Simulation summary

crystal & space group & theory & remark & result \\
\hline
NiLaCaO$_{4}$ & I4mm & r²SCAN+U & - & unit cell volume 173.3 Å³; number of atoms in the cell 14 \\
K2ZnSiS4 & I-4, #82 & HSE06 hybrid DFT & - & unit cell volume 398.2 Å³; number of atoms in the cell 16 \\
Ni$_{2}$ZrHf$_{3}$ & Fmm2 & DFT (PBE) & - & unit cell volume 435.4 Å³; number of atoms in the cell 24 \\
Sc$_{2}$K$_{2}$Sb$_{2}$O & I4/mmm & r²SCAN+rVV10 & - & unit cell volume (14 atoms) 359.4 Å³ \\
Cr$_{3}$KTe$_{3}$ & P6$_{3}$/m & r2SCAN meta-GGA & - & unit cell volume 384.7 Å³; number of formula units Z 2 \\
VCaO$_{2}$H & P4/mmm & SevenNet-l3i5 (machine-learned potential) & doubtful: it relaxed to a cell whose proportions differ from the given one's by over 8% & unit cell volume (Z = 1) 56.48 Å³ \\
BiZr$_{4}$Sb & I4mm & r2SCAN meta-GGA & - & unit cell volume (Z = 2) 279.2 Å³ \\
Cd$_{2}$Zn$_{2}$S$_{2}$SeTe & Aem2 & PET-OMat-S (machine-learned potential) & - & unit cell volume 837.2 Å³; number of formula units Z 4 \\
Pt$_{4}$IrCo$_{5}$Gd$_{2}$ & Immm & MACE-MPA-0 (machine-learned potential) & - & unit cell volume (24 atoms) 392.1 Å³ \\
BaTe$_{3}$ & P$\bar{4}$2$_{1}$m & DFT (PBE) & - & unit cell volume (Z = 2) 285.7 Å³ \\
ilmenite TiFeO$_{3}$ & - & r2SCAN meta-GGA & - & unit cell volume (hexagonal axes, Z = 6) 307.8 Å³ \\
Mo & I4/mmm & DFT (PBEsol) & - & unit cell volume 31.31 Å³; number of atoms in the cell 2; volume per atom 15.66 Å³ \\
LiNdSn2 & Cmcm & r2SCAN meta-GGA & - & unit cell volume 388.5 Å³; number of formula units Z 4; volume per atom 24.28 Å³ \\
NiMnCl$_{4}$ & P4/nbm & DFT (PBEsol) & - & unit cell volume (12 atoms) 228.7 Å³; volume per atom 19.05 Å³ \\
ZnPd$_{7}$Mn$_{13}$ & C2 & r2SCAN meta-GGA & - & unit cell volume (42 atoms) 618.2 Å³ \\
C15 LaNi2 & Fd-3m & optPBE-vdW & - & unit cell volume (24 atoms) 407.2 Å³; volume per atom 16.97 Å³ \\
GaAl$_{2}$As$_{3}$ & P3m1 & GFN1-xTB (tight binding) & - & unit cell volume (12 atoms) 269.1 Å³ \\
ZnCd$_{2}$Te$_{3}$ & Cmc2$_{1}$ & bond-order (force field) & - & unit cell volume (24 atoms) 760.5 Å³ \\
TaAl & P-3m1 & DFT-LDA & - & unit cell volume (Z = 2) 66.04 Å³ \\
CaS$_{3}$ & Pmm2 & DFT (PBEsol) & doubtful: the k-mesh, or the interpolation on it, may be too coarse & unit cell volume 83.47 Å³; number of formula units Z 1 \\
TaSnLaO$_{6}$ & P2$_{1}$/c & r²SCAN+rVV10 & - & unit cell volume 473.4 Å³; number of formula units Z 4 \\
BiI & F$\bar{4}$3m & DFT-LDA & - & unit cell volume (8 atoms) 390.3 Å³; volume per atom 48.79 Å³ \\
Ir$_{2}$Ru$_{4}$Zr$_{3}$Hf$_{3}$ & P4/mmm & SevenNet-l3i5 (machine-learned potential) & - & unit cell volume 210.7 Å³; number of atoms in the cell 12; volume per atom 17.56 Å³ \\
ScRuPdAl & P4mm & r2SCAN meta-GGA & - & unit cell volume (4 atoms) 61.36 Å³ \\